Compound; Symmetry; Theory; Unit cell volume (Z = 2) [Å³]
Ba4Co3IO12; Im-3, no. 204; r2SCAN+U; 540.4
MoSn2S3Se3; Cm; rev-vdW-DF2; 424.8